DFT results

PBEsol+DMFT gives La2Ru2GeSi (P4mm) an electronic specific heat coefficient Cel/T of 10.776 mJ/(mol K²).
r2SCAN predicts that AgInCr4S8 thiospinel has a CV,m at 50 K of 57 J/(mol K), a CV,m at 100 K of 155 J/(mol K), a CV,m at 200 K of 270 J/(mol K), a CV,m at 298 K of 309 J/(mol K), a CV,m at 600 K of 339 J/(mol K) and a CV,m at 1000 K of 346 J/(mol K).